DFT results

Calculations on WTeO₆ (space group No. 148) (600 K) with r2SCAN yield a κ_ph ∥ a of 12 W/mK, a lattice thermal conductivity along [010] of 12 W/mK and a lattice thermal conductivity along the c axis of 16 W/mK.
Calculations on the Cd_{Zr} defect in monoclinic zirconium(IV) oxide (space group No. 14) (under the most favorable growth conditions for the defect) with r2SCAN with HSE06 band edges (remark: further charges may be stable) yield a charge-state 0 formation energy (E_F at the VB maximum) of 3.67 eV and a charge-state -2 formation energy (E_F at the VB maximum) of 6.01 eV.
With r2SCAN, we obtain for yttrium molybdenum oxide (Y₂MoO₆) (space group No. 15) a √⟨u²⟩ per Cartesian component for Y at 298 K of 0.070 Å, a √⟨u²⟩ per Cartesian component for Mo at 298 K of 0.066 Å and a √⟨u²⟩ per Cartesian component for O at 298 K of 0.086 Å.
With r2SCAN, we obtain for palladium sulfide (Pd₁₃S₂) (space group No. 2) an incompressibility of 148 GPa.